First-principles data

lanthanum palladium oxide (La3PdO) (Pnma, no. 62) was studied in r²SCAN, where its field gradient Vzz (O) equals 0.86 ×10²¹ V/m², its field gradient's asymmetry (O) equals 0.43, its quadrupole coupling size (O) equals 0.533 MHz and its highest NQR line (O) equals 0.155 MHz. lead americium iodide (PbAmI4) (C2/m, no. 12) was studied in r2SCAN+rVV10, where its field gradient Vzz (Pb) equals 1.63 ×10²¹ V/m² and its field gradient's asymmetry (Pb) equals 0.35. ScPdAu intermetallic (I4mm, no. 107) was studied in r²SCAN, where its field gradient Vzz (Sc) equals 0.71 ×10²¹ V/m², its field gradient's asymmetry (Sc) equals 0.00, its quadrupole coupling size (Sc) equals 3.77 MHz, its highest NQR line (Sc) equals 0.808 MHz, its field gradient Vzz (Pd) equals -6.44 ×10²¹ V/m² and its field gradient's asymmetry (Pd) equals 0.00. Within r²SCAN, VFePd2 intermetallic (P4/mmm, no. 123) is found to have a field gradient Vzz (V) of -1.47 ×10²¹ V/m², a field gradient's asymmetry (V) of 0.00, a quadrupole coupling size (V) of 1.84 MHz, a highest NQR line (V) of 0.395 MHz, a field gradient Vzz (Fe) of 1.57 ×10²¹ V/m² and a field gradient's asymmetry (Fe) of 0.00.